DFT results

Q: What does DFT-HSE06 give for YAuTe$_{2}$ [No. 38]?
A: The computed band gap is 0.0 eV.

Task: estimate the DFT-HSE06 result for MgZr$_{2}$N$_{3}$ [No. 62].
Answer: computed band gap 0.0 eV

Task: estimate the rSCAN result for Ir$_{2}$Ni$_{4}$In$_{2}$C [No. 123].
Answer: computed band gap 0.0 eV

When InSb (zincblende, F-43m) is measured, the band gap is 0.17 eV (300 K).
Task: estimate the DFT-HSE06 result for InSb [C2/m].
Answer: computed band gap 0.0 eV

Q: What does DFT-HSE06 give for BaSrRhH$_{5}$ [No. 44] (+2.4% uniaxial strain along [100], other dimensions held) (remark: doubtful: the k-points may have missed a band edge, or a crossing of bands)?
A: The computed band gap is 1.0 eV.

Task: estimate the DFT-r2SCAN result for Ta2CAs2 [P-3m1].
Answer: computed band gap 0.0 eV

Task: estimate the DFT-HSE06 result for CrO(SO$_{4}$) [No. 62].
Answer: computed band gap 1.6 eV

Q: What does DFT-HSE06 give for LaZnGeF [No. 129]?
A: The computed band gap is 0.0 eV.